Calculated properties

Calculations on the Y-Mn-Ni compound YMn3Ni2 in P6/mmm with v2-sregTM (remark: not the ground state) yield a net magnetic moment of 4.80 μB per formula unit.